compound  symmetry  case  theory  remark  result  experiment
hexagonal lanthanum oxysulfide  #164  -  r²SCAN+rVV10  -  density 5.78 g/cm³; energy above competing phases -117 meV/atom; cohesive energy 6.95 eV/atom  density 5.87 g/cm³ (293 K)
SmAg₂Zn₃  #191  -  r²SCAN  4f moments left out  net magnetic moment 0.00 μB/atom  -
Cr₇TcN₁₆  #187  -  r²SCAN  -  theoretical band gap 0.00 eV  -
YAgSe2  P212121  Zr on Y's site  DD-RSH-CAM  -  transition level above valence band (+1/0) 1.57 eV; transition level below conduction band (+1/0) 0.76 eV; transition level above valence band (0/-1) 2.23 eV; transition level below conduction band (0/-1) 0.09 eV  -